Simulation summary

beta-Al2TiO5 (Cmcm) was studied in r²SCAN, where its magnetic moment equals 0.0 μB/atom.